Computed values

Q: What does PBEsol+DMFT give for the Hf_Mo defect in tetragonal vanadyl molybdate (space group P4/n, #85) (substitution level 1/4)?
A: The largest long-lived d-shell local moment in the paramagnetic state is 0.252 μ_B and the largest instantaneous d-shell magnetic moment is 1.512 μ_B.

Q: What does mTASK give for tetragonal NaHgPS4 (space group I-4, #82)?
A: The electron band mass is 2.19 m0.

Q: What does r²SCAN with HSE06 band edges give for V3Ir on SiGe(001) (remark: this method failed its lab check)?
A: The Schottky barrier Φn is 0.75 eV and the Schottky barrier Φp is 0.28 eV.

Q: What does r²SCAN+rVV10 give for orthorhombic BaCuScTe2S (space group Cmcm, #63)?
A: The bandgap pressure coefficient αP is -47.1 meV/GPa, the calculated hydrostatic deformation potential of the gap (dE_g/dlnV) is 2.52 eV and the modulus of hydrostatic compression is 53.5 GPa.